{"formula": "Mo1 Nb1 S4", "sg": "Pm, monoclinic", "xc": "r²SCAN, for the best-conducting or the mean polarisation", "energy of the lowest plasmon for the best-conducting or the mean polarisation [eV]": 0.90}
{"formula": "Y2PtGe", "sg": "Amm2", "xc": "r²SCAN, for the best-conducting or the mean polarisation", "remark": "above a zero of ε1 at 1.58 eV that is too damped to count", "energy of the lowest plasmon for the best-conducting or the mean polarisation [eV]": 14.37}